Simulation summary

[r²SCAN] Ge3Pd9Sr (No. 12): energy above the convex hull = 88 meV atom⁻¹, E_coh per atom = 4.33 eV atom⁻¹, N(EF) = 0.45 per eV per atom, unrenormalised electronic heat capacity coefficient = 13.9 mJ/(mol K²), calculated density = 9.84 g/cm3
[r²SCAN] Hf4PdPt (No. 123): energy above the convex hull = 22 meV atom⁻¹, E_coh per atom = 6.53 eV atom⁻¹, N(EF) = 0.50 per eV per atom, unrenormalised electronic heat capacity coefficient = 7.14 mJ/(mol K²), calculated density = 14.58 g/cm3, formation energy per atom including spin-orbit coupling = -0.653 eV atom⁻¹
[r²SCAN] AgInGa (Pmmm): energy above the convex hull = 63 meV atom⁻¹, E_coh per atom = 2.68 eV atom⁻¹, N(EF) = 0.30 per eV per atom, unrenormalised electronic heat capacity coefficient = 2.13 mJ/(mol K²), calculated density = 7.81 g/cm3
[r²SCAN] N4Sc2Zr3 (No. 164): energy above the convex hull = 36 meV atom⁻¹, E_coh per atom = 6.77 eV atom⁻¹, N(EF) = 0.22 per eV per atom, unrenormalised electronic heat capacity coefficient = 4.68 mJ/(mol K²), calculated density = 5.89 g/cm3
[r²SCAN] Ru9V2W (No. 160): energy above the convex hull = 67 meV atom⁻¹, E_coh per atom = 6.25 eV atom⁻¹, N(EF) = 1.06 per eV per atom, unrenormalised electronic heat capacity coefficient = 29.9 mJ/(mol K²), calculated density = 12.1 g/cm3, formation energy per atom including spin-orbit coupling = -0.085 eV atom⁻¹
[r²SCAN] HfNi4Rh (F-43m): energy above the convex hull = 11 meV atom⁻¹, E_coh per atom = 5.46 eV atom⁻¹, N(EF) = 0.83 per eV per atom, unrenormalised electronic heat capacity coefficient = 11.70 mJ/(mol K²), calculated density = 11.48 g/cm3, formation energy per atom including spin-orbit coupling = -0.398 eV atom⁻¹
[r²SCAN] Ba2Ag5Ga4 (C2/m): energy above the convex hull = 111 meV atom⁻¹, E_coh per atom = 2.92 eV atom⁻¹, N(EF) = 0.46 per eV per atom, unrenormalised electronic heat capacity coefficient = 11.9 mJ/(mol K²), calculated density = 6.86 g/cm3
[r²SCAN] Ag5GaSc6 (No. 65): energy above the convex hull = 5 meV atom⁻¹, E_coh per atom = 3.79 eV atom⁻¹, N(EF) = 0.66 per eV per atom, unrenormalised electronic heat capacity coefficient = 18.7 mJ/(mol K²), calculated density = 6.16 g/cm3
[r2SCAN+rVV10] Ba8Au2O (C2/m): energy above the convex hull = 65 meV atom⁻¹, E_coh per atom = 3.31 eV atom⁻¹, N(EF) = 0.65 per eV per atom, unrenormalised electronic heat capacity coefficient = 16.9 mJ/(mol K²), calculated density = 5.13 g/cm3, formation energy per atom including spin-orbit coupling = -0.741 eV atom⁻¹
[r²SCAN] CoScSn2 (No. 63): energy above the convex hull = 65 meV atom⁻¹, E_coh per atom = 4.11 eV atom⁻¹, N(EF) = 0.39 per eV per atom, unrenormalised electronic heat capacity coefficient = 3.72 mJ/(mol K²), calculated density = 7.46 g/cm3, formation energy per atom including spin-orbit coupling = -0.294 eV atom⁻¹
[r²SCAN] Ag15Mg4Sn (No. 123): energy above the convex hull = 13 meV atom⁻¹, E_coh per atom = 2.75 eV atom⁻¹, N(EF) = 0.32 per eV per atom, unrenormalised electronic heat capacity coefficient = 15.4 mJ/(mol K²), calculated density = 8.59 g/cm3, formation energy per atom including spin-orbit coupling = -0.092 eV atom⁻¹
[r²SCAN] NiRh2Y4 (No. 166): energy above the convex hull = 39 meV atom⁻¹, E_coh per atom = 5.19 eV atom⁻¹, N(EF) = 0.47 per eV per atom, unrenormalised electronic heat capacity coefficient = 7.77 mJ/(mol K²), calculated density = 6.59 g/cm3
[r²SCAN] Co3Ni12Pt (No. 123): energy above the convex hull = 22 meV atom⁻¹, E_coh per atom = 4.74 eV atom⁻¹, N(EF) = 1.09 per eV per atom, unrenormalised electronic heat capacity coefficient = 41.0 mJ/(mol K²), calculated density = 10.19 g/cm3, formation energy per atom including spin-orbit coupling = -0.010 eV atom⁻¹
[r²SCAN] Co3Hf2Zn (No. 166): energy above the convex hull = 63 meV atom⁻¹, E_coh per atom = 4.97 eV atom⁻¹, N(EF) = 0.80 per eV per atom, unrenormalised electronic heat capacity coefficient = 11.40 mJ/(mol K²), calculated density = 11.58 g/cm3, formation energy per atom including spin-orbit coupling = -0.244 eV atom⁻¹
[r²SCAN] ScGaAl (P63/mmc): energy above the convex hull = 18 meV atom⁻¹, E_coh per atom = 4.06 eV atom⁻¹, N(EF) = 0.37 per eV per atom, unrenormalised electronic heat capacity coefficient = 2.58 mJ/(mol K²), calculated density = 4.44 g/cm3
[r²SCAN] ScAu4ZnAl2 (R-3m): energy above the convex hull = 86 meV atom⁻¹, E_coh per atom = 3.78 eV atom⁻¹, N(EF) = 0.38 per eV per atom, unrenormalised electronic heat capacity coefficient = 7.12 mJ/(mol K²), calculated density = 11.62 g/cm3, formation energy per atom including spin-orbit coupling = -0.502 eV atom⁻¹
[r²SCAN] Al6Ba5 (No. 187): energy above the convex hull = 20 meV atom⁻¹, E_coh per atom = 3.15 eV atom⁻¹, N(EF) = 0.51 per eV per atom, unrenormalised electronic heat capacity coefficient = 13.3 mJ/(mol K²), calculated density = 3.92 g/cm3
[r²SCAN] ordered W0.8Mo0.2Cr (No. 123): energy above the convex hull = 154 meV atom⁻¹, E_coh per atom = 5.34 eV atom⁻¹, N(EF) = 0.44 per eV per atom, unrenormalised electronic heat capacity coefficient = 2.08 mJ/(mol K²), calculated density = 13.31 g/cm3, formation energy per atom including spin-orbit coupling = 0.159 eV atom⁻¹
[r²SCAN] InSc2Zn2 (No. 127): energy above the convex hull = 9 meV atom⁻¹, E_coh per atom = 3.14 eV atom⁻¹, N(EF) = 0.55 per eV per atom, unrenormalised electronic heat capacity coefficient = 6.45 mJ/(mol K²), calculated density = 5.78 g/cm3
[r2SCAN+U] CrNi3O16P4 (No. 6): energy above the convex hull = 108 meV atom⁻¹, N(EF) = 0.10 per eV per atom, unrenormalised electronic heat capacity coefficient = 6.0 mJ/(mol K²), calculated density = 3.93 g/cm3
[r²SCAN] Pd12TaY3 (No. 123): energy above the convex hull = 0.0 meV atom⁻¹, E_coh per atom = 5.14 eV atom⁻¹, N(EF) = 0.18 per eV per atom, unrenormalised electronic heat capacity coefficient = 6.9 mJ/(mol K²), calculated density = 10.76 g/cm3, formation energy per atom including spin-orbit coupling = -0.791 eV atom⁻¹
[r²SCAN] CaIrLa2Mg (No. 123): energy above the convex hull = 90 meV atom⁻¹, E_coh per atom = 4.12 eV atom⁻¹, N(EF) = 0.55 per eV per atom, unrenormalised electronic heat capacity coefficient = 6.45 mJ/(mol K²), calculated density = 5.33 g/cm3, formation energy per atom including spin-orbit coupling = -0.344 eV atom⁻¹
[r²SCAN] MgPd6V (No. 123): energy above the convex hull = 0.0 meV atom⁻¹, E_coh per atom = 4.27 eV atom⁻¹, N(EF) = 0.65 per eV per atom, unrenormalised electronic heat capacity coefficient = 12.24 mJ/(mol K²), calculated density = 10.01 g/cm3
[r²SCAN] Mg2Pt5Sb (No. 55): energy above the convex hull = 0.0 meV atom⁻¹, E_coh per atom = 4.97 eV atom⁻¹, N(EF) = 0.43 per eV per atom, unrenormalised electronic heat capacity coefficient = 8.00 mJ/(mol K²), calculated density = 14.92 g/cm3, formation energy per atom including spin-orbit coupling = -0.630 eV atom⁻¹